compound & symmetry & functional & remark & result \\
\hline
rhombohedral Sr$_4$MoO$_6$ & R$\bar{3}$c & r2SCAN+rVV10 & - & total magnetic moment 0.00 μB/formula unit \\
hexagonal Ca$_2$LuN$_2$ & P6$_3$/mmc & r²SCAN & - & magnetic moment 0.00 μB/formula unit \\
CaMgVI6 & P312 & rVV10 & another spin order may be lower & total magnetic moment 3.00 μB per formula unit \\
orthorhombic AcPt$_2$Si & Cmcm & r²SCAN & - & magnetic moment 0.00 μB per formula unit \\
monoclinic Mg$_2$As$_2$O$_7$ & P2$_1$/c & DFT-LDA & - & magnetic moment 0.00 μB/formula unit \\
trigonal VSeTe & P$\bar{3}$m1 & TPSS & another spin order may be lower & net magnetisation per formula unit 0.89 Bohr magnetons \\
triclinic Sb$_8$Se$_9$S$_3$ & P$\bar{1}$ & r2SCAN+rVV10 & - & magnetic moment per formula unit 0.00 μB \\
LaNi2As2 & I4/mmm & r²SCAN & - & net moment 0.00 μB/formula unit \\